First-principles data

1. intermetallic Sr<sub>2</sub>Ag<sub>5</sub>Zn<sub>12</sub> (space group No. 166): r2SCAN lightness in the CIE L*a*b* color space 88, CIELAB a* 1, colour coordinate b* 3, C* 3
2. germanium triphosphide (space group No. 166): r2SCAN unscreened plasma energy ħω_pl 4.3 eV, r.m.s. band velocity at the Fermi level 0.81 ×10⁶ m/s, electronic density of states N(E<sub>F</sub>) for both spin directions 0.20 per eV per atom, dimensionless electron–phonon coupling (EPC) strength λ 0.39, electron-phonon coupling parameter for transport 0.37, phonon energy at which the cumulative transport electron-phonon coupling reaches half its total 17 meV
3. w-aluminium nitride, Li<sub>Al</sub>-Ca<sub>Al</sub> associate: HSE06 (remark: the host may rearrange around Ca_Al–Li_Al(+2)) E<sub>b</sub> (positive if bound) for Ca<sub>Al</sub><sup>+</sup> + Li<sub>Al</sub><sup>+</sup> ⇌ (Ca<sub>Al</sub>-Li<sub>Al</sub>)<sup>2+</sup> 0.93 eV
4. PrSc3(BO3)4 (space group C2/c), (11-1) surface, ending in O over 2 O: r2SCAN (remark: 4f levels left out) height of occupied surface states above the valence-band maximum (VBM) 0.57 eV, offset of the empty surface band minimum below the bulk CBM 0.35 eV, directionally averaged tensile surface stress 1.8 N/m
5. Ni5SnAs (space group P4/mmm): r2SCAN average QTAIM atomic volume of Ni 11.9 Å^3, average QTAIM atomic volume of Sn 15.3 Å^3, average QTAIM atomic volume of As 14.8 Å^3
6. CsTl<sub>2</sub>SbCl<sub>6</sub> (space group No. 146): r²SCAN+rVV10 m<sub>e</sub>* (DOS) 1.7 mₑ, N<sub>c</sub> at 300 K 5.5e+19 cm^-3, gap to the next-higher conduction band 0.62 eV, hole eff. mass 2.2 mₑ, hole density-of-states effective mass 2.8 mₑ, effective valence band density of states (300 K) 1.2e+20 cm^-3
7. vanadium molybdenum germanide V<sub>2</sub>MoGe (space group No. 131): r2SCAN single-crystal elastic constant C11 411 GPa, single-crystal elastic constant C12 118 GPa, single-crystal elastic constant C13 122 GPa, single-crystal elastic constant C33 414 GPa, single-crystal elastic constant C44 98.5 GPa, single-crystal elastic constant C66 103 GPa
8. KPdPS<sub>4</sub> (space group No. 136): r²SCAN+rVV10 E<sub>f</sub> -0.7 eV atom⁻¹
9. Na4CaP2 (space group R-3m): r2SCAN m<sub>e</sub>* (DOS) 0.18 mₑ, N<sub>c</sub> at 300 K 1.9e+18 cm^-3, gap to the next-higher conduction band 1.41 eV, hole eff. mass 0.83 mₑ, hole density-of-states effective mass 2.7 mₑ, effective valence band density of states (300 K) 1.1e+20 cm^-3
10. tetragonal TlInSe2 (space group I4/mcm), electrons: HSE06+SOC (S²σ/τ)_max at T = 300 K subject to abs(S) ≥ 100 μV/K 2.8 ×10¹⁰ W/(m K² s), (S²σ/τ)_max at T = 600 K subject to abs(S) ≥ 100 μV/K 11 ×10¹⁰ W/(m K² s)
11. intermetallic Ru<sub>3</sub>AgNi<sub>2</sub> (space group No. 156): AM05 E<sub>f</sub> 0.2 eV atom⁻¹
12. intermetallic NbMoRuNi (space group No. 2): r2SCAN unit cell dimension a 3.804 angstrom, unit-cell edge length b 3.835 angstrom, c lattice constant 3.908 angstrom, ρ<sub>calc</sub> 10.15 g/cc, mean nearest-neighbour distance 2.700 angstrom, average bond length from Mo to its 12 closest atoms 2.722 angstrom
13. cesium potassium lithium antimonide CsKLiSb (space group No. 11): PET-MAD-S 1.6 (machine-learned potential) B<sub>0</sub> 14 GPa
14. gold sesquioxide (space group No. 43): r2SCAN largest longitudinal component of the piezoelectric stress tensor in any direction 0.42 C m⁻², highest longitudinal piezoelectric charge constant d 3.8 pC/N, maximum shear piezoelectric coefficient d 8.1 pC/N, absolute value of the hydrostatic piezoelectric modulus d<sub>h</sub> 1.4 pC/N, maximum longitudinal piezoelectric voltage coefficient g<sub>33</sub>* 43.4 mV m/N, maximum piezoelectric coupling k² for the thickness mode 1.4 %
15. thallium uranium tin selenide Tl<sub>3</sub>USn<sub>2</sub>Se<sub>6</sub> (space group No. 12): r²SCAN+rVV10 Sn-site V<sub>zz</sub> 0.79 ×10²¹ V/m², (V<sub>xx</sub> − V<sub>yy</sub>)/V<sub>zz</sub> at the Sn site 0.95
16. GaN, Ni migration by the interstitial mechanism, wurtzite, charge +2, unpaired electrons: 2: r2SCAN (remark: this method missed its lab check) barrier height for (0 0 1) in-plane migration 1.50 eV